trigonal AlYTeO$_6$ (space group No. 163), tellurium vacancy | r2SCAN with HSE06 band edges | unpaired-spin count for q = +1: 1 | unpaired-spin count for q = 0: 0.00 | unpaired-spin count for q = -1: 1 | unpaired-spin count for q = -2: 0.00 | unpaired-spin count for q = -4: 2
rhombohedral RuSr$_3$LiO$_6$ (space group No. 167), calculated at 300 K | r2SCAN | κ$_L$,a: 3.1 W m⁻¹ K⁻¹ | lattice contribution to the b-axis thermal conductivity: 3.1 W m⁻¹ K⁻¹ | lattice thermal conductivity κ$_l$ in the c direction: 3.4 W m⁻¹ K⁻¹
monoclinic Bi$_2$In$_3$Ba$_2$ (space group No. 12) | r2SCAN+rVV10 | stiffness coefficient c$_{44}$: 13.9 GPa | stiffness coefficient c$_{55}$: 5.2 GPa | stiffness coefficient c$_{66}$: 19.5 GPa | stiffness coefficient c$_{15}$: -2.6 GPa | stiffness coefficient c$_{25}$: 6.6 GPa | stiffness coefficient c$_{35}$: -3.1 GPa
rhombohedral Ga$_2$InBP$_4$ (space group No. 160), biaxially strained by -0.5% in the (0001) plane | r2SCAN (remark: without LO-TO splitting) | highest optical phonon frequency at Γ: 726 cm-1